r2SCAN+U shifted to the HSE06 gap gives Ba3VO5 in I4/mcm a calculated E_onset − Eg of 0.89 eV, a direct optical absorption onset E_onset at 10 μm⁻¹ of 5.80 eV, an α_dir(589 nm) of 0.00 per μm and an ideal PCE at 0.5 μm absorber thickness (direct transitions only) of 1.6 %.
r2SCAN+rVV10 shifted to the HSE06 gap gives Cs2HgPtCl6 in I4/mmm a calculated E_onset − Eg of 0.08 eV, a direct optical absorption onset E_onset at 10 μm⁻¹ of 2.53 eV, an α_dir(589 nm) of 0.00 per μm and an ideal PCE at 0.5 μm absorber thickness (direct transitions only) of 12.5 %.
r2SCAN+rVV10 shifted to the HSE06 gap predicts that Rb3Ac2PuTe6 in C2/m, #12 has a calculated E_onset − Eg of 0.33 eV, a direct optical absorption onset E_onset at 10 μm⁻¹ of 3.61 eV, an α_dir(589 nm) of 0.00 per μm and an ideal PCE at 0.5 μm absorber thickness (direct transitions only) of 9.4 %.
r2SCAN shifted to the HSE06 gap + spin-orbit coupling predicts that Pb2SnAs2S6 in P-3, #147 has a calculated E_onset − Eg of 0.47 eV, a direct optical absorption onset E_onset at 10 μm⁻¹ of 1.64 eV, an α_dir(589 nm) of 20 per μm and an ideal PCE at 0.5 μm absorber thickness (direct transitions only) of 19.1 %.